Task: estimate the r²SCAN result for C2PTa3 (P63/mmc).
Answer: reflectance (450 nm) 58 %, reflectance (550 nm) 66 %, reflectance (633 nm) 68 % and reflectance (650 nm) 68 %

Task: estimate the r²SCAN result for Sn2YZn (P4/mmm).
Answer: reflectance (450 nm) 67 %, reflectance (550 nm) 67 %, reflectance (633 nm) 68 % and reflectance (650 nm) 69 %

Task: estimate the r²SCAN result for Au6MgPd (Fmmm).
Answer: reflectance (450 nm) 48 %, reflectance (550 nm) 54 %, reflectance (633 nm) 64 % and reflectance (650 nm) 67 %

Task: estimate the r²SCAN result for CoLa3Mg2 (Cmmm).
Answer: reflectance (450 nm) 60 %, reflectance (550 nm) 60 %, reflectance (633 nm) 64 % and reflectance (650 nm) 64 %

Task: estimate the r²SCAN result for S2Sc3 (R-3m).
Answer: reflectance (450 nm) 33 %, reflectance (550 nm) 49 %, reflectance (633 nm) 59 % and reflectance (650 nm) 59 %

Q: What does r²SCAN give for Mo4RuZr9 (P63/mmc)?
A: The reflectance (450 nm) is 58 %, the reflectance (550 nm) is 60 %, the reflectance (633 nm) is 63 % and the reflectance (650 nm) is 63 %.

Task: estimate the r²SCAN result for Ge3La5P (P63/mcm).
Answer: reflectance (450 nm) 44 %, reflectance (550 nm) 46 %, reflectance (633 nm) 44 % and reflectance (650 nm) 43 %

Q: What does r²SCAN give for CScSnZr2 (P4/mmm)?
A: The reflectance (450 nm) is 44 %, the reflectance (550 nm) is 45 %, the reflectance (633 nm) is 50 % and the reflectance (650 nm) is 50 %.

Task: estimate the r²SCAN result for AsBaPPd3 (Cmcm).
Answer: reflectance (450 nm) 36 %, reflectance (550 nm) 42 %, reflectance (633 nm) 42 % and reflectance (650 nm) 42 %

Q: What does r²SCAN give for AgGaZn2 (R3m)?
A: The reflectance (450 nm) is 81 %, the reflectance (550 nm) is 79 %, the reflectance (633 nm) is 77 % and the reflectance (650 nm) is 77 %.

Q: What does r²SCAN give for CaIn15Mg4 (P4/mmm)?
A: The reflectance (450 nm) is 87 %, the reflectance (550 nm) is 88 %, the reflectance (633 nm) is 89 % and the reflectance (650 nm) is 89 %.

Task: estimate the r2SCAN+rVV10 result for BrN2Sr4 (R-3m).
Answer: reflectance (450 nm) 24 %, reflectance (550 nm) 20 %, reflectance (633 nm) 17 % and reflectance (650 nm) 17 %